| Crystal | Space group | Case | Functional | Density of states within about 0.2 eV of the Fermi level [states/eV per atom] |
|---|---|---|---|---|
| (10-10) intermetallic Ti$_{2}$TaZn$_{6}$ surface | P6/mmm, no. 191 | 12.6 Å thick layer | DFT-PBEsol | 0.961 |